Calculations on the sodium lithium fluoride Na3LiF4 in Pm-3m with PBE+D3 yield a conventional cell volume of 93.34 Å³ and a number of atoms in the cell of 8.
With B1WC, we obtain for Li3PS4 in P-43m a volume of the conventional unit cell (8 atoms) of 213.4 Å³ and a volume per atom of 26.67 Å³.
With r²SCAN+rVV10, we obtain for red lead (Pb3O4) in P2_1/c a unit cell volume of 256.1 Å³, a number of atoms in the cell of 14 and a volume per atom of 18.30 Å³.
Calculations on the hafnium zirconium sulfide HfZr3S8 in Cmmm with PBEsol yield a unit cell volume of 467.2 Å³, a number of atoms in the cell of 24 and a volume per atom of 19.46 Å³.
With r2SCAN, we obtain for intermetallic Y2Co3 in Immm a unit cell volume (Z = 2) of 179.1 Å³ and a volume per atom of 17.91 Å³.
With r²SCAN+D4, we obtain for the mercury bromide Hg2Br in C2/m a conventional cell volume (Z = 4) of 393.5 Å³.
With r2SCAN, we obtain for intermetallic TiTa2W8 in C2/m a unit cell volume of 356.1 Å³ and a number of atoms in the cell of 22.
With MACE-MPA-0 (machine-learned potential), we obtain for AuAg2Bi in P-6m2 a cell volume (4 atoms) of 87.62 Å³ and a volume per atom of 21.91 Å³.